{"compound": "VFeIrPt", "space_group": "Pmmm", "method": "DFT-r2SCAN", "bulk modulus [GPa]": 238}
{"compound": "Ga₂(SeO₃)₃ (gallium(III) selenite)", "space_group": "P6₃/m", "method": "DFT-r2SCAN", "bulk modulus [GPa]": 50}